{"formula": "NiO3Sc", "sg": "Pnma, orthorhombic", "xc": "PET-OMat-S (machine-learned potential)", "conventional cell volume [Å³]": 198.2, "number of atoms in the cell": 20}
{"formula": "CdSiO3", "sg": "R-3", "xc": "MACE-MPA-0 (machine-learned potential)", "conventional cell volume (hexagonal axes) [Å³]": 321.8, "number of formula units Z": 6, "volume per atom [Å³]": 10.73}